DFT (r2SCAN) gives Sc2Fe3Al [P63/mmc] a volume of the unit cell of 182.9 Å³ and a number of formula units Z of 2. DFT (r2SCAN) predicts that RuFeScSi2 [I-4m2, #119] has a unit cell volume of 150.0 Å³ and a number of atoms in the cell of 10. HSE12 gives CrTaC [P3m1, #156] a unit cell volume of 34.61 Å³, a number of formula units Z of 1 and a volume per atom of 11.54 Å³. r2SCAN+D3(BJ)-ATM gives TiGeO4 [I4_1/a, #88] a unit cell volume of 225.6 Å³ and a number of atoms in the cell of 24. DFT (r2SCAN) gives PNb2VO10 [Pm] a volume of the unit cell of 191.0 Å³, a number of formula units Z of 1 and a volume per atom of 13.65 Å³. DFT-PBEsol gives Nb11Ta [Immm, #71] a unit-cell volume (24 atoms) of 420.7 Å³ and a volume per atom of 17.53 Å³. r2SCAN+rVV10 gives AlK3Cs6Sb4 [P6_3/mmc, #194] a unit cell volume (Z = 2) of 1190 Å³ and a volume per atom of 42.50 Å³. DFT-PBEsol gives Al2Ir [Fm-3m, #225] a conventional cell volume of 199.7 Å³ and a number of formula units Z of 4.